{"compound": "δ′-dititanium nitride", "system": "dilute Cu dopant", "method": "GGA-PBEsol", "Cu solution enthalpy [eV]": 2.87, "enthalpy of solution of Cu at saturation [eV]": 2.96, "V(cell with one Cu solute) − V(pristine cell) [Å³]": -1.8, "excess of the dissolution enthalpy at saturation over its element-referenced value [eV]": 0.09}
{"compound": "tetragonal perovskite barium metatitanate", "system": "electrons in the conduction band", "method": "HSE06 + spin-orbit coupling", "thermopower at 600 K for a doping level of 1e+18 cm⁻³ [uV/K]": -615, "thermopower at 600 K for a doping level of 1e+19 cm⁻³ [uV/K]": -417, "thermopower at 600 K for a doping level of 1e+20 cm⁻³ [uV/K]": -226, "thermopower at 600 K for a doping level of 1e+21 cm⁻³ [uV/K]": -65}
{"compound": "InNbNi", "space_group": "F-43m", "method": "r²SCAN", "average self-force constant of Nb [N/m]": 184, "average self-force constant of Ni [N/m]": 173, "average self-force constant of In [N/m]": 175}
{"compound": "AuInZr₆", "space_group": "P4/mmm", "method": "r²SCAN", "calculated E_gap [eV]": 0.0}